Computed values

C10H28Cl4P4Si [P-1] by r²SCAN+rVV10 => energy above hull 34 meV/atom, cohesive energy 3.87 eV/atom, density 1.46 g/cm³
rhombohedral La6CrO12 [R-3, #148] by r2SCAN meta-GGA => energy above hull 136 meV/atom, cohesive energy 6.46 eV/atom, density 6.02 g/cm³
perovskite TbScO3 by r2SCAN meta-GGA (remark: 4f levels left out) => energy above hull 4 meV/atom, density 6.79 g/cm³
monoclinic Rb3Sm2YO6 [C2/m, #12] by r2SCAN meta-GGA (remark: 4f levels left out) => energy above hull 2 meV/atom, density 5.77 g/cm³
triclinic C9H8N4O2S [P-1, #2] by r²SCAN+rVV10 => energy above hull 354 meV/atom, cohesive energy 4.87 eV/atom, density 1.67 g/cm³
Ba2Mg(BO3)2 [R-3m] by r2SCAN meta-GGA => energy above hull 0.0 meV/atom, cohesive energy 6.22 eV/atom, density 5.05 g/cm³
half-Heusler TiPdSn by r2SCAN meta-GGA => energy above hull 0.0 meV/atom, cohesive energy 4.65 eV/atom, density 7.72 g/cm³, formation energy with spin-orbit coupling -0.634 eV/atom
triclinic KIBr6 [P1, #1] by r²SCAN+rVV10 => energy above hull 28 meV/atom, cohesive energy 1.92 eV/atom, density 3.84 g/cm³, formation energy with spin-orbit coupling -0.511 eV/atom
trigonal Ba3CdPu2O9 [P321, #150] by r²SCAN+U => energy above hull 0.0 meV/atom, density 7.88 g/cm³
tetragonal YPaN2Se [I4mm, #107] by r2SCAN meta-GGA => energy above hull 0.0 meV/atom, cohesive energy 6.56 eV/atom, density 7.71 g/cm³, formation energy with spin-orbit coupling -2.053 eV/atom
tetragonal Ra2ScO3F [I4mm, #107] by r2SCAN meta-GGA => energy above hull 0.0 meV/atom, cohesive energy 5.77 eV/atom, density 7.57 g/cm³, formation energy with spin-orbit coupling -3.431 eV/atom
monoclinic C3H4KN7O [P21, #4] by r²SCAN+rVV10 => energy above hull 187 meV/atom, cohesive energy 4.62 eV/atom, density 1.90 g/cm³
ZnGaAlTe2Se2 [P1] by r²SCAN+rVV10 => energy above hull 45 meV/atom, cohesive energy 3.36 eV/atom, density 5.05 g/cm³, formation energy with spin-orbit coupling -0.661 eV/atom
triclinic C4H12BN [P-1, #2] by r²SCAN+rVV10 => energy above hull 164 meV/atom, cohesive energy 4.09 eV/atom, density 1.09 g/cm³
Ca7Ge2NbN9 [P21/m] by r2SCAN meta-GGA => energy above hull 0.0 meV/atom, cohesive energy 4.88 eV/atom, density 3.87 g/cm³
orthorhombic Li5AsS4Br2 [Amm2, #38] by r2SCAN meta-GGA => energy above hull 24 meV/atom, cohesive energy 3.30 eV/atom, density 2.69 g/cm³